trigonal Hf3Au2CuAl3 (space group P31m, no. 157), neutral Al_Hf defect, 27-atom cell by r²SCAN-L => DOS within ~0.4 eV of E_F 0.425 states/eV per atom
alpha-CaF2, (110) face by DFT-r2SCAN => γ_surf 0.66 J m⁻² [lab value: CaF2 (fluorite, Fm-3m): surface energy 0.45 J/m² (controlled cleavage)]